DFT results

zirconium aluminum silicide (ZrAlSi) in Cmcm, #63 by DFT (r2SCAN) => bulk modulus 114 GPa
sodium copper oxide (NaCu2O3) in Pmmn, #59 by DFT (r2SCAN) => bulk modulus 54 GPa
copper tin sulfide (CuSn2S4) in Fd-3m, #227 by DFT (r2SCAN) => bulk modulus 74 GPa
intermetallic Y12Cu6Al in Im-3, #204 by DFT (r2SCAN) => bulk modulus 58 GPa